Simulation summary

Ar₃Hg (space group P6₃/mmc) / r2SCAN+rVV10 / total spin moment per formula unit 0.00 μB
MnIr3 (space group P2/m) / HSE06 / total spin moment per formula unit 0.00 μB
PdSeS (space group P2₁2₁2₁) / rev-vdW-DF2 / total spin moment per formula unit 0.00 μB
Rh₃Cd₂Sn (space group Cmmm) / r²SCAN / total spin moment per formula unit 0.00 μB
Ni₅Pd (space group Cmmm) / r²SCAN / total spin moment per formula unit 4.15 μB
Li₂ReO₄ (space group Cmce) / r²SCAN / total spin moment per formula unit 0.00 μB
MoRh₂Al₃ (space group P4/mmm) / r²SCAN (remark: another spin order may be lower) / total spin moment per formula unit 0.66 μB
Ag₅Au₃Si₂ (space group P4/mmm) / r²SCAN / total spin moment per formula unit 0.00 μB
CaMnFeC2 (space group Fdd2) / r²SCAN (remark: doubtful; another spin order may be lower) / total spin moment per formula unit 0.88 μB
TiNbCo₄Al₂ (space group R-3m) / r²SCAN / total spin moment per formula unit 3.00 μB
monoclinic Sr₂CoWO₆ / r2SCAN+U / total spin moment per formula unit 0.00 μB
C₁₅H₁₂CoN₆O₃ (space group P-1) / r2SCAN+rVV10 / total spin moment per formula unit 3.00 μB